Simulation summary

Ti3Al2 (space group R-3m) by r²SCAN => unit cell volume (hexagonal axes, 15 atoms) 247.5 Å³
TaMn3Pd12 (space group P4/mmm) by r²SCAN => volume of the conventional unit cell 240.1 Å³, number of atoms in the cell 16, volume per atom 15.01 Å³
WFe5Al4 (space group P4/mmm) by PET-OMat-S (machine-learned potential) => cell volume V 121.8 Å³, number of atoms in the cell 10
Cs2Ag2SeTe (space group P-6m2) by HSE => volume of the unit cell 214.3 Å³, number of formula units Z 1, volume per atom 35.71 Å³
fluorite-type CrO2 (space group Fm-3m) by GGA-PBEsol => volume of the unit cell (12 atoms) 100.8 Å³
MoSi2C3 (space group I-4m2) by r²SCAN => volume of the conventional unit cell (12 atoms) 135.1 Å³
PbSn4CdSe6 (space group P2/m) by GGA-PBEsol => cell volume V (12 atoms) 313.0 Å³
SnGeP2 (space group I-42d) by GGA-PBEsol => conventional cell volume 345.2 Å³, number of formula units Z 4